Calculated properties

orthorhombic As₂Si in Pbam, Sn_{As}, site 4h at 0.1 0.61 0.5 by r²SCAN+rVV10 with HSE06 band edges -> E_ZPL (electron capture, initial charge 0) 0.96 eV, lattice reorganization energy λ (e⁻ capture, initial q = 0) 0.18 eV, average phonon energy for electron capture in charge state 0 19 meV, lower limit of the Huang-Rhys parameter for electron capture at q = 0 9.2, configuration-coordinate crossing-point barrier for electron capture by the 0 charge state 0.87 eV, vertical emission energy for radiative electron capture by the 0 state 0.79 eV
Ga₂P₄Sr₃ in C2/c, V_{P}, site 8f at 0.16 0.08 0.58 by r²SCAN with HSE06 band edges (remark: further charges may be stable) -> zero-phonon line (ZPL) for hole capture at q = 0 0.90 eV, dFC (hole capture, initial charge state 0) 0.36 eV, average vibrational quantum for hole capture by a center of charge 0 25 meV, S (Huang–Rhys, lower bound) for h⁺ capture at q = 0 14.4, classical barrier ΔEb for non-radiative hole capture in the 0 charge state 0.20 eV, PL band maximum ħω_max for radiative capture of a VBM hole in charge state 0 0.54 eV
rhombohedral BaTiO3 in R3m, interstitial H by DD-RSH-CAM (remark: further charges may be stable) -> zero-phonon line (ZPL) for hole capture at q = 0 3.59 eV, dFC (hole capture, initial charge state 0) 0.97 eV, average vibrational quantum for hole capture by a center of charge 0 82 meV, S (Huang–Rhys, lower bound) for h⁺ capture at q = 0 11.8, PL band maximum ħω_max for radiative capture of a VBM hole in charge state 0 2.63 eV
Ba₃O₅Si in I4/mcm, V_{Si} by r²SCAN with HSE06 band edges (remark: further charges may be stable) -> E_ZPL (electron capture, initial charge -3) 3.05 eV, lattice reorganization energy λ (e⁻ capture, initial q = -3) 0.93 eV, average phonon energy for electron capture in charge state -3 40 meV, lower limit of the Huang-Rhys parameter for electron capture at q = -3 23.2, configuration-coordinate crossing-point barrier for electron capture by the -3 charge state 1.21 eV, vertical emission energy for radiative electron capture by the -3 state 2.12 eV
Ba2CaF6 in Immm, K on Ba's site by r²SCAN with HSE06 band edges (remark: further charges may be stable) -> E_ZPL (electron capture, initial charge 0) 7.11 eV, lattice reorganization energy λ (e⁻ capture, initial q = 0) 2.71 eV, average phonon energy for electron capture in charge state 0 56 meV, lower limit of the Huang-Rhys parameter for electron capture at q = 0 48.4, configuration-coordinate crossing-point barrier for electron capture by the 0 charge state 1.79 eV, vertical emission energy for radiative electron capture by the 0 state 4.40 eV
MoO3 in Pna21, Mo vacancy by r²SCAN with HSE06 band edges (remark: further charges may be stable) -> E_ZPL (electron capture, initial charge 0) 1.54 eV, lattice reorganization energy λ (e⁻ capture, initial q = 0) 1.21 eV, average phonon energy for electron capture in charge state 0 77 meV, lower limit of the Huang-Rhys parameter for electron capture at q = 0 15.7, configuration-coordinate crossing-point barrier for electron capture by the 0 charge state 0.02 eV
CaAl4S7 in Pmn21, Tb on Ca's site by r²SCAN with HSE06 band edges -> zero-phonon line (ZPL) for hole capture at q = 0 3.55 eV, dFC (hole capture, initial charge state 0) 0.28 eV, average vibrational quantum for hole capture by a center of charge 0 44 meV, S (Huang–Rhys, lower bound) for h⁺ capture at q = 0 6.3, classical barrier ΔEb for non-radiative hole capture in the 0 charge state 9.68 eV, PL band maximum ħω_max for radiative capture of a VBM hole in charge state 0 3.27 eV
BaP₃ in C2/m, S_{P}, site 8j at 0.08 0.27 0.71 by r²SCAN+rVV10 with HSE06 band edges (remark: further charges may be stable) -> zero-phonon line (ZPL) for hole capture at q = -1 0.93 eV, dFC (hole capture, initial charge state -1) 0.27 eV, average vibrational quantum for hole capture by a center of charge -1 21 meV, S (Huang–Rhys, lower bound) for h⁺ capture at q = -1 12.9, classical barrier ΔEb for non-radiative hole capture in the -1 charge state 0.40 eV, PL band maximum ħω_max for radiative capture of a VBM hole in charge state -1 0.66 eV
AgF₆GaMg in P3̄1c, Hᵢ by r²SCAN with HSE06 band edges -> zero-phonon line (ZPL) for hole capture at q = -1 2.73 eV, dFC (hole capture, initial charge state -1) 1.79 eV, classical barrier ΔEb for non-radiative hole capture in the -1 charge state 0.12 eV
AlLaO₃ in Cmcm, V_{Al}, site 4c at 0 0.41 0.25 by r²SCAN with HSE06 band edges -> E_ZPL (electron capture, initial charge -2) 3.70 eV, lattice reorganization energy λ (e⁻ capture, initial q = -2) 1.29 eV, average phonon energy for electron capture in charge state -2 57 meV, lower limit of the Huang-Rhys parameter for electron capture at q = -2 22.7, configuration-coordinate crossing-point barrier for electron capture by the -2 charge state 1.12 eV, vertical emission energy for radiative electron capture by the -2 state 2.41 eV
O₄SiZn₂ phase III, N_{O}, site 4c at 0.06 0.25 0.24 by r²SCAN with HSE06 band edges -> zero-phonon line (ZPL) for hole capture at q = -1 3.04 eV, dFC (hole capture, initial charge state -1) 0.92 eV, average vibrational quantum for hole capture by a center of charge -1 78 meV, S (Huang–Rhys, lower bound) for h⁺ capture at q = -1 11.8, classical barrier ΔEb for non-radiative hole capture in the -1 charge state 1.23 eV, PL band maximum ħω_max for radiative capture of a VBM hole in charge state -1 2.12 eV
chalcopyrite AlLiTe₂, V_{Al} by r²SCAN+rVV10 with HSE06 band edges -> E_ZPL (electron capture, initial charge -2) 0.82 eV, lattice reorganization energy λ (e⁻ capture, initial q = -2) 0.42 eV, average phonon energy for electron capture in charge state -2 28 meV, lower limit of the Huang-Rhys parameter for electron capture at q = -2 15.3, configuration-coordinate crossing-point barrier for electron capture by the -2 charge state 0.10 eV, vertical emission energy for radiative electron capture by the -2 state 0.40 eV